Calculated properties

At the r2SCAN level, Sn2InPd4Ca (R-3m) shows an electron occupation of the 5s subshell per tin atom of 1.4, a barycentre of the filled part of the Sn 5s band referenced to the Fermi energy of -7.80 eV, an electron occupation of the 5p subshell per tin atom of 2.9 and a barycentre of the filled part of the Sn 5p band referenced to the Fermi energy of -3.34 eV.

According to PET-MAD-S 1.6 (machine-learned potential), B5AlP4As2 (P3m1) has a mean atomic volume of 14 Å³/atom.

According to r2SCAN+U, Mn2Si(P2O7)2 (C2/c) (at 600 K) has a lattice thermal conductivity along the a axis of 1.6 W m-1 K-1, a lattice thermal conductivity κl in the b direction of 1.4 W m-1 K-1 and a lattice thermal conductivity along [001] of 1.8 W m-1 K-1.

At the HSE06 level, the point defect V_{O} in rhodium(III) oxide (Pbcn) (4c site (0, 0.55, 0.25)) shows an E(0/-1) - E_VBM of 1.57 eV, an E_CBM - E(0/-1) of 0.97 eV and an E(-1/-2) - E_VBM of 2.13 eV.

According to r2SCAN, Al3LuC3 (P6_3/mmc) has a mean atomic volume of 12 Å³/atom.

At the r2SCAN level, TlBS2 (R-3m) (evaluated at temperature T = 300 K) shows a third- to second-order force ratio F3/F2 in percent at classical thermal displacements of 16, a percent 4-phonon contribution to τ⁻¹ of heat-carrying phonons of 19 and a percentage contribution of tunneling to thermal conductivity of 28.

At the HSE06 + spin-orbit coupling level, electrons in AuCa2N (Cmcm) shows a Seebeck coefficient S at T = 600 K and doping concentration 1e+18 cm⁻³ of 22 μV K⁻¹, a Seebeck coefficient S at T = 600 K and doping concentration 1e+19 cm⁻³ of 19 μV K⁻¹ and a Seebeck coefficient S at T = 600 K and doping concentration 1e+21 cm⁻³ of -44 μV K⁻¹.

At the r2SCAN level, LiTi3O6 (C2/m) shows a K0 of 147 GPa.

According to MS0, a neutral Pd vacancy in BaPd2Al (R-3m) (52-atom cell, from the pure elements) (remark: doubtful: it includes the strain energy of another functional's geometry) has an energy of formation of 1.5 eV.

According to MACE-MPA-0 (machine-learned potential), BaCo2F6 (P-31m) has a wavenumber of the lowest-lying optical phonon at the Brillouin zone centre (negative if imaginary) of 82.97 1/cm.

According to r2SCAN, Y4N2S3 (C2/c) has a mean net atomic charge of Y from Bader analysis of 2.01 e, a mean net atomic charge of N from Bader analysis of -1.84 e and a mean net atomic charge of S from Bader analysis of -1.45 e.

According to HSE06, InMn3Cs3AsF9 (P-42_1m) has a calculated electronic band gap of 1.9 eV.

At the r2SCAN+rVV10 level, Fe5S8 (P4332) shows a density of 3.81 g/cc, an energy relative to the most stable decomposition products of 134 meV/atom, a cohesive energy of the solid of 4.21 eV per atom and a total density of states (TDOS) at EF of 0.36 per eV per atom.

According to r2SCAN+rVV10, C8H10K4O13 (C2) has a convex hull distance ΔE_hull of 124 meV/atom, a cohesive energy of the solid of 4.75 eV per atom and a density of 2.07 g/cc.

According to r2SCAN+rVV10, Ba6AsS4 (Cmcm) has a mean net atomic charge of Ba from Bader analysis of 1.33 e, a mean net atomic charge of As from Bader analysis of -1.92 e and a mean net atomic charge of S from Bader analysis of -1.48 e.

According to r2SCAN+rVV10, C13H4F5N (P-1) has a closest C–H contact distance of 1.08 Å, a closest C–F contact distance of 1.33 Å, a closest C–N contact distance of 1.33 Å and a nearest-neighbour spacing d(C–C) of 1.36 Å.